## ordered CrBr₀.₅Cl₁.₅ (Pm)
r²SCAN+U+rVV10 results
3d orbital population per Cr atom (occupied states): 4.6
centre of gravity of the occupied Cr 3d states with respect to the top of the valence band: -1.91 eV
4p orbital population per Br atom (occupied states): 5.4
centre of gravity of the occupied Br 4p states with respect to the top of the valence band: -3.38 eV
3p orbital population per Cl atom (occupied states): 5.5
centre of gravity of the occupied Cl 3p states with respect to the top of the valence band: -4.03 eV

## CsRbAgCl₃ (cesium rubidium silver chloride) (P2₁/m)
r²SCAN+rVV10 results
3p orbital population per Cl atom (occupied states): 5.7
centre of gravity of the occupied Cl 3p states with respect to the top of the valence band: -1.26 eV

## CsInMo2O8 (P-3m1)
r²SCAN results
4d orbital population per Mo atom (occupied states): 3.4
centre of gravity of the occupied Mo 4d states with respect to the top of the valence band: -3.21 eV
2p orbital population per O atom (occupied states): 4.8
centre of gravity of the occupied O 2p states with respect to the top of the valence band: -1.56 eV

## CrRhP (chromium rhodium phosphide) (Pnma)
r²SCAN results
3d orbital population per Cr atom (occupied states): 5.0
band center ε_3d − EF of occupied Cr states: -2.33 eV
4d orbital population per Rh atom (occupied states): 8.2
band center ε_4d − EF of occupied Rh states: -3.83 eV
3p orbital population per P atom (occupied states): 3.6
band center ε_3p − EF of occupied P states: -5.58 eV

## HgIn₂ZrBr₆ (mercury indium zirconium bromide) (R3)
r²SCAN+rVV10 results
5d orbital population per Hg atom (occupied states): 10
centre of gravity of the occupied Hg 5d states with respect to the top of the valence band: -4.87 eV
5s orbital population per In atom (occupied states): 1.9
centre of gravity of the occupied In 5s states with respect to the top of the valence band: -2.42 eV
5p orbital population per In atom (occupied states): 0.9
4d orbital population per Zr atom (occupied states): 2.5

## C₁₆H₂₆NiO₂S₄ (P-1)
r²SCAN+rVV10 results
2p orbital population per O atom (occupied states): 4.1
centre of gravity of the occupied O 2p states with respect to the top of the valence band: -6.29 eV
3p orbital population per S atom (occupied states): 4.2
centre of gravity of the occupied S 3p states with respect to the top of the valence band: -3.32 eV

## CsPb₂ScBr₈ (cesium lead scandium bromide) (P-1)
r²SCAN+rVV10 results
5p orbital population per Cs atom (occupied states): 6.0
centre of gravity of the occupied Cs 5p states with respect to the top of the valence band: -6.70 eV
6s orbital population per Pb atom (occupied states): 2.0
centre of gravity of the occupied Pb 6s states with respect to the top of the valence band: -6.37 eV
6p orbital population per Pb atom (occupied states): 1.4
3d orbital population per Sc atom (occupied states): 1.5

## MgFe₃Rh₄ intermetallic (R-3m)
r²SCAN results
3d orbital population per Fe atom (occupied states): 6.4
band center ε_3d − EF of occupied Fe states: -4.16 eV
4d orbital population per Rh atom (occupied states): 8.5
band center ε_4d − EF of occupied Rh states: -3.06 eV